Simulation summary

CaAu2Si2 [No. 139] by PBEsol + spin-orbit coupling → r.m.s. band velocity at the Fermi level 0.88 ×10⁶ m/s, ω_log 12 meV, λ-weighted rms phonon frequency √⟨ω²⟩ 20 meV, Eliashberg function moment 2∫ω α²F(ω) dω 160 meV², phonon energy ħω where cumulative λ(ω) reaches λ/2 8.2 meV, maximum phonon energy 56 meV